Computed values

Na(110)/Ta-ended TaN(0001) (tungsten carbide structure) by r2SCAN+rVV10 => work of interfacial separation per unit area 1.62 J/m^2, min(W_sep, 2γ_metal) 0.53 J/m^2, contact angle (CA) 0 °, interface spacing 2.86 Å
Ba₂CaWO₆(110) deposited on Sr₂TiO₄(001) by r2SCAN+rVV10 => interface separation energy 1.14 J/m^2, shortest interatomic distance across the interface 1.92 Å, interface dipole 1.37 eV
SnO(001) deposited on LaAsTe(100) by r2SCAN+rVV10 => interface separation energy 0.426 J/m^2, shortest interatomic distance across the interface 3.45 Å, interface dipole 1.28 eV
Ga₂AsP(100) [zincblende (110)] deposited on CaIn₂P₂(101̄0) by r2SCAN+rVV10 => interface separation energy 0.855 J/m^2, shortest interatomic distance across the interface 2.36 Å, interface dipole 1.09 eV
Cd(0001)/AlN(101̄0) (wurtzite type) by r2SCAN+rVV10 (remark: this method failed its lab check) => work of interfacial separation per unit area 1.20 J/m^2, min(W_sep, 2γ_metal) 0.92 J/m^2, contact angle (CA) 0 °
Bi₂Ru₂O₇(111) deposited on Mg(0001) by r2SCAN+rVV10 => interface separation energy 3.14 J/m^2, shortest interatomic distance across the interface 1.90 Å, work function difference (Bi₂Ru₂O₇ minus Mg) 1.38 eV
LiTaO₃(112̄0) deposited on ZnSnO₃(112̄0) by r2SCAN+rVV10 => interface separation energy 3.37 J/m^2, shortest interatomic distance across the interface 1.95 Å, interface dipole -0.45 eV
La₂SiO₅(010) deposited on BiF₃(100) by r2SCAN+rVV10 => interface separation energy 0.96 J/m^2, shortest interatomic distance across the interface 2.12 Å, interface dipole -1.25 eV
P4/mmm CoPt(001) on P4/nmm WO3(001) by r2SCAN+rVV10 (remark: this method failed a lab check: work of separation) => interface separation energy 1.60 J/m^2
ScAl₃(100) deposited on NdSb(100) by r2SCAN+rVV10 => interface separation energy 1.38 J/m^2, shortest interatomic distance across the interface 2.85 Å, work function difference (ScAl₃ minus NdSb) 0.423 eV
TiN(100) deposited on Ti₃Al(0001), fit 2 by r2SCAN+rVV10 => interface separation energy 2.72 J/m^2, shortest interatomic distance across the interface 2.09 Å, work function difference (TiN minus Ti₃Al) -1.53 eV
cubic CdS(110) deposited on Cu₂SiS₃(010) by r2SCAN+rVV10 => interface separation energy 0.494 J/m^2, shortest interatomic distance across the interface 2.22 Å, interface dipole -0.481 eV